When Mg2Ge2AsP3 (space group C2) is calculated with r2SCAN, the average linear CTE at 300 K is 4.293 ppm/K, the thermodynamic Grüneisen parameter γ_th at 300 K is 0.548, the isobaric heat capacity at 300 K is 176.32 J/(mol K) and the standard entropy at 298.15 K is 214.56 J/(mol K).
When Cr2 O6 Pt1 (space group Pnnm, #58) is calculated with r2SCAN+U, the C_V,m at 50 K is 12.6 J/(mol K), the C_V,m at 100 K is 45.9 J/(mol K), the C_V,m at 200 K is 117.0 J/(mol K), the C_V,m at 298 K is 160.2 J/(mol K), the C_V,m at 600 K is 204.3 J/(mol K) and the C_V,m at 1000 K is 216.9 J/(mol K).
We ran r2SCAN on H1 O2 Tb1 (space group P2₁/m, #11) and found that its lattice vibrational entropy at 50 K is 5.2 J/(mol K), its lattice vibrational entropy at 100 K is 18.8 J/(mol K), its lattice vibrational entropy at 200 K is 48.8 J/(mol K), its lattice vibrational entropy at 298 K is 74.8 J/(mol K), its lattice vibrational entropy at 600 K is 130.0 J/(mol K) and its lattice vibrational entropy at 1000 K is 175.2 J/(mol K).
We ran PBEsol+DMFT on Al1 Co1 Ir1 Ta1 (space group P4mm, #99) and found that its γ_el is 6.180 mJ/(mol K²).
We ran r2SCAN on amorphous Fe76Ta13W11 (remark: a learned potential made the glass) and found that its S_vib(300 K) is 3.80 k_B per atom and its ZPE is 34.3 meV/atom.
When Pd2 Ti2 V1 Zr3 (space group C2, #5) is calculated with PBEsol+DMFT, the γ_el is 30.896 mJ/(mol K²).
We ran PBEsol+DMFT on Al2 Ga1 O6 Pd3 (space group C2/m, #12) and found that its γ_el is 4.28 mJ/(mol K²).
When Au1 Te3 Zn2 (space group Cc, #9) is calculated with r2SCAN+rVV10, the energy above the convex hull is 99 meV/atom, the atomisation energy per atom is 2.73 eV/atom, the total density of states (TDOS) at E_F is 0.39 per eV per atom, the band-structure Sommerfeld coefficient γ_band is 5.52 mJ/(mol K²), the volumetric mass density is 6.91 g/cm^3 and the formation enthalpy with spin-orbit coupling is -0.280 eV/atom.
We ran PET-OMat, harmonic, at constant volume, on a structure that the potential relaxed and DFT didn't on F7 Fe1 Zr1 (space group Fddd, #70) and found that its harmonic vibrational heat capacity at T = 298 K using a machine-learning force field (MLFF) is 188.1 J/(mol K).
We ran r2SCAN on K2Na4Be2O5 (space group P42/mnm) and found that its lattice vibrational entropy at 50 K is 17 J/(mol K), its lattice vibrational entropy at 100 K is 72 J/(mol K), its lattice vibrational entropy at 200 K is 190 J/(mol K), its lattice vibrational entropy at 298 K is 283 J/(mol K), its lattice vibrational entropy at 600 K is 478 J/(mol K) and its lattice vibrational entropy at 1000 K is 636 J/(mol K).
We ran r2SCAN on Ba1 Co1 Nd2 S5 (space group I4/mcm, #140) and found that its C_V,m at 50 K is 71.1 J/(mol K), its C_V,m at 100 K is 142.2 J/(mol K), its C_V,m at 200 K is 193.5 J/(mol K), its C_V,m at 298 K is 208.8 J/(mol K), its C_V,m at 600 K is 220.5 J/(mol K) and its C_V,m at 1000 K is 223.2 J/(mol K).
We ran r2SCAN+U on Th2S3-type Ti₂O₃ (space group Pnma, #62) and found that its C_V,m at 50 K is 4.0 J/(mol K), its C_V,m at 100 K is 23.5 J/(mol K), its C_V,m at 200 K is 67.5 J/(mol K), its C_V,m at 298 K is 91.5 J/(mol K), its C_V,m at 600 K is 115.0 J/(mol K) and its C_V,m at 1000 K is 121.0 J/(mol K). When Ti2O3 (R-3c) is measured, the heat capacity is 97.4 J/(mol K) (298 K).
When Al1 Co4 Zr1 (space group F4̄3m, #216) is calculated with r2SCAN, the energy above the convex hull is 79 meV/atom, the atomisation energy per atom is 4.96 eV/atom, the total density of states (TDOS) at E_F is 1.18 per eV per atom, the band-structure Sommerfeld coefficient γ_band is 16.68 mJ/(mol K²) and the volumetric mass density is 7.52 g/cm^3.
When Nb1 O4 Ti1 (space group I4₁md, #109) is calculated with PBEsol+DMFT, the γ_el is 16.878 mJ/(mol K²).
When Cd1 F6 Li3 (space group R3, #146) is calculated with r2SCAN, the energy above the convex hull is 90 meV/atom, the atomisation energy per atom is 3.67 eV/atom, the total density of states (TDOS) at E_F is 0.70 per eV per atom, the band-structure Sommerfeld coefficient γ_band is 16.6 mJ/(mol K²) and the volumetric mass density is 3.88 g/cm^3.
When SrRu2Al9 (space group P6/mmm) is calculated with r2SCAN, the energy above the convex hull is 50 meV/atom, the atomisation energy per atom is 4.34 eV/atom, the total density of states (TDOS) at E_F is 0.35 per eV per atom, the band-structure Sommerfeld coefficient γ_band is 10.0 mJ/(mol K²) and the volumetric mass density is 3.90 g/cm^3.